Calculations on strontium iron oxide (Sr5Fe5O14) in Pmmm with r²SCAN+U yield a distance to the convex hull of 20 meV per atom, a Fermi-level density of states of 0.07 per eV per atom, a bare Sommerfeld coefficient of 4.1 mJ/(mol K²) and a crystal density of 5.43 g cm⁻³.

With PBEsol+DMFT, we obtain for chromium rhodium nitride (Cr2RhN) in R3m a γel of 15.224 mJ/(mol K²).

Calculations on potassium zinc antimonide (KZnSb) in P4/nmm with PET-OMAD-S (machine-learned potential) yield a lowest optical phonon frequency at Γ (imaginary shown as negative) of 40.66 cm-1, a direction-averaged CLTE at 300 K of 30.56 ppm/°C, an in-plane (⊥ c) coefficient of linear thermal expansion at 300 K of 13.63 ppm/°C, a linear thermal expansion coefficient parallel to the c axis at 300 K of 64.42 ppm/°C, a Grüneisen coefficient at a temperature of 300 K of 1.503 and an isobaric heat capacity Cp at T = 300 K of 76.11 J/(mol K).

Calculations on titanium molybdenum arsenide (Ti3MoAs4) in P-3m1 with r2SCAN yield a distance to the convex hull of 67 meV per atom, an E_coh of 4.70 eV per atom, a Fermi-level density of states of 0.52 per eV per atom, a bare Sommerfeld coefficient of 9.84 mJ/(mol K²) and a crystal density of 6.48 g cm⁻³.

Calculations on intermetallic Li2PtGa2 in R-3m with r2SCAN yield a distance to the convex hull of 0.0 meV per atom, an E_coh of 3.57 eV per atom, a Fermi-level density of states of 0.24 per eV per atom, a bare Sommerfeld coefficient of 2.90 mJ/(mol K²), a crystal density of 8.23 g cm⁻³ and a formation enthalpy with spin-orbit coupling of -0.662 eV per atom.

Calculations on Pd3B in P6322 with PBEsol+DMFT yield a γel of 3.216 mJ/(mol K²).

Calculations on amorphous Si0.61B0.32Zn0.07O1.77 with r²SCAN+rVV10 (remark: a learned potential made the glass) yield a vibrational entropy at 300 K of 1.76 k_B per atom and a ZPE of 110 meV per atom.

Calculations on CsCl-type IrGa with r²SCAN, harmonic, at constant volume yield a harmonic heat capacity CV at 298 K (r2SCAN) of 47.6 J/(mol K).

Calculations on intermetallic Cu2Co2PtNi in P4/mmm with PBEsol+DMFT yield a γel of 135.84 mJ/(mol K²).

Calculations on Zn2NiPoO6 in C2/c with r²SCAN+U yield a distance to the convex hull of 64 meV per atom, a Fermi-level density of states of 0.04 per eV per atom, a bare Sommerfeld coefficient of 0.9 mJ/(mol K²), a crystal density of 7.16 g cm⁻³ and a formation enthalpy with spin-orbit coupling of -1.161 eV per atom.

With r2SCAN, we obtain for PbBiMnO6 in P-31c a distance to the convex hull of 110 meV per atom, an E_coh of 4.09 eV per atom, a Fermi-level density of states of 0.23 per eV per atom, a bare Sommerfeld coefficient of 4.95 mJ/(mol K²), a crystal density of 8.02 g cm⁻³ and a formation enthalpy with spin-orbit coupling of -1.186 eV per atom.

Calculations on PbPdO2 in Imma with r2SCAN yield a distance to the convex hull of 0.0 meV per atom, an E_coh of 4.08 eV per atom, a Fermi-level density of states of 0.014 per eV per atom, a bare Sommerfeld coefficient of 0.12 mJ/(mol K²), a crystal density of 9.43 g cm⁻³ and a formation enthalpy with spin-orbit coupling of -0.874 eV per atom.

Calculations on intermetallic V2FePd5 in Pbam with r2SCAN yield a distance to the convex hull of 9 meV per atom, an E_coh of 4.58 eV per atom, a Fermi-level density of states of 0.64 per eV per atom, a bare Sommerfeld coefficient of 12.00 mJ/(mol K²) and a crystal density of 10 g cm⁻³.

Calculations on La5Au4Ga in P4/mmm with r2SCAN yield a distance to the convex hull of 62 meV per atom, an E_coh of 4.41 eV per atom, a Fermi-level density of states of 0.67 per eV per atom, a bare Sommerfeld coefficient of 15.8 mJ/(mol K²), a crystal density of 9.60 g cm⁻³ and a formation enthalpy with spin-orbit coupling of -0.808 eV per atom.

Calculations on trippkeite CuAs2O4 with r²SCAN+U+rVV10, quasi-harmonic to first order, at constant pressure, with the electrons' part, if any yield a r2SCAN+U isobaric heat capacity at 300 K of 135.8 J/(mol K).

Calculations on strontium magnesium ruthenium oxide (Sr2MgRuO6) in Fm-3m with r2SCAN yield a distance to the convex hull of 0.0 meV per atom, an E_coh of 5.24 eV per atom, a Fermi-level density of states of 0.33 per eV per atom, a bare Sommerfeld coefficient of 7.7 mJ/(mol K²) and a crystal density of 5.44 g cm⁻³.

Calculations on magnesium ruthenium arsenide (MgRuAs) in Pnma with r2SCAN yield a distance to the convex hull of 56 meV per atom, an E_coh of 4.09 eV per atom, a Fermi-level density of states of 0.44 per eV per atom, a bare Sommerfeld coefficient of 3.12 mJ/(mol K²) and a crystal density of 6.89 g cm⁻³.

With PBEsol+DMFT, we obtain for strontium cobalt gold oxide (Sr2CoAuO) in P4/mmm a γel of 93.25 mJ/(mol K²).

Calculations on cadmium palladium rhodium oxide (CdPdRh2O6) in Cmmm with r2SCAN yield a distance to the convex hull of 0.0 meV per atom, an E_coh of 4.26 eV per atom, a Fermi-level density of states of 0.44 per eV per atom, a bare Sommerfeld coefficient of 10.5 mJ/(mol K²) and a crystal density of 7.59 g cm⁻³.

With r2SCAN, we obtain for intermetallic TaFeCoNi in Pmmm a distance to the convex hull of 142 meV per atom, an E_coh of 5.61 eV per atom, a Fermi-level density of states of 0.32 per eV per atom, a bare Sommerfeld coefficient of 3.04 mJ/(mol K²), a crystal density of 12.1 g cm⁻³ and a formation enthalpy with spin-orbit coupling of -0.117 eV per atom.

With r2SCAN, we obtain for Ba2GeO4 in Pnma a constant-volume heat capacity at 50 K of 42.0 J/(mol K), a constant-volume heat capacity at 100 K of 81.2 J/(mol K), a constant-volume heat capacity at 200 K of 122.5 J/(mol K), a constant-volume heat capacity at 298 K of 142.8 J/(mol K), a constant-volume heat capacity at 600 K of 164.5 J/(mol K) and a constant-volume heat capacity at 1000 K of 170.8 J/(mol K).

Calculations on Ba6In2OF in Fm-3m with r²SCAN+rVV10 yield a distance to the convex hull of 10 meV per atom, an E_coh of 3.72 eV per atom, a Fermi-level density of states of 0.89 per eV per atom, a bare Sommerfeld coefficient of 20.9 mJ/(mol K²) and a crystal density of 5.44 g cm⁻³.

With PBEsol+DMFT, we obtain for C15 TaCr2 a γel of 8.850 mJ/(mol K²).

Calculations on MgMoRh6 in P4/mmm with r2SCAN yield a distance to the convex hull of 0.0 meV per atom, an E_coh of 5.28 eV per atom, a Fermi-level density of states of 0.81 per eV per atom, a bare Sommerfeld coefficient of 15.36 mJ/(mol K²) and a crystal density of 10.87 g cm⁻³.

With r2SCAN, we obtain for intermetallic Ca3Ni8Ag in R3m a distance to the convex hull of 56 meV per atom, an E_coh of 3.94 eV per atom, a Fermi-level density of states of 0.67 per eV per atom, a bare Sommerfeld coefficient of 19.0 mJ/(mol K²) and a crystal density of 6.69 g cm⁻³.

With r2SCAN, we obtain for intermetallic Y3Ag3Au2 in P-62m a distance to the convex hull of 38 meV per atom, an E_coh of 4.05 eV per atom, a Fermi-level density of states of 0.52 per eV per atom, a bare Sommerfeld coefficient of 9.76 mJ/(mol K²), a crystal density of 9.03 g cm⁻³ and a formation enthalpy with spin-orbit coupling of -0.593 eV per atom.

With r²SCAN+rVV10, we obtain for NiSeS in P3m1 a distance to the convex hull of 63 meV per atom, an E_coh of 3.90 eV per atom, a Fermi-level density of states of 0.42 per eV per atom, a bare Sommerfeld coefficient of 2.97 mJ/(mol K²) and a crystal density of 5.63 g cm⁻³.

With r2SCAN, we obtain for intermetallic CoRh3Ir4 in C2/m a distance to the convex hull of 20 meV per atom, an E_coh of 6.20 eV per atom, a Fermi-level density of states of 1.01 per eV per atom, a bare Sommerfeld coefficient of 18.96 mJ/(mol K²), a crystal density of 17.22 g cm⁻³ and a formation enthalpy with spin-orbit coupling of -0.018 eV per atom.

With r2SCAN, we obtain for intermetallic La5Cu2Ga3Al15 in I4mm a distance to the convex hull of 7 meV per atom, an E_coh of 4.08 eV per atom, a Fermi-level density of states of 0.47 per eV per atom, a bare Sommerfeld coefficient of 27.8 mJ/(mol K²) and a crystal density of 4.71 g cm⁻³.

With r2SCAN, we obtain for barium gallium silicide (Ba3Ga4Si2) in C2/m a distance to the convex hull of 1 meV per atom, an E_coh of 3.55 eV per atom, a Fermi-level density of states of 0.43 per eV per atom, a bare Sommerfeld coefficient of 9.27 mJ/(mol K²) and a crystal density of 5.02 g cm⁻³.

With r2SCAN, we obtain for intermetallic Zr6RhPd in R-3 a distance to the convex hull of 95 meV per atom, an E_coh of 5.77 eV per atom, a Fermi-level density of states of 0.99 per eV per atom, a bare Sommerfeld coefficient of 18.72 mJ/(mol K²) and a crystal density of 7.73 g cm⁻³.

Calculations on C16H12MnN8 in C2/c with r²SCAN+rVV10 yield a constant-volume heat capacity at 50 K of 96 J/(mol K), a constant-volume heat capacity at 100 K of 181 J/(mol K), a constant-volume heat capacity at 200 K of 289 J/(mol K), a constant-volume heat capacity at 298 K of 381 J/(mol K), a constant-volume heat capacity at 600 K of 596 J/(mol K) and a constant-volume heat capacity at 1000 K of 736 J/(mol K).